{"formula": "Ba6Sr12Ca", "sg": "R-3", "xc": "r2SCAN", "unit-cell volume (hexagonal axes) [Å³]": 3486, "number of formula units Z": 3}